compound, space group, system, method, "dimensionless figure of merit at 600 K, optimized over hole concentration, with the phonon thermal conductivity scaled from 300 K"
CuAuO2, P21/c, temperature: 300, "derived from AMSET without the carriers' screening of phonons (r2SCAN's bands fitted to HSE06's, with spin-orbit coupling), and from the phonons' Boltzmann equation (r2SCAN+U)", 0.15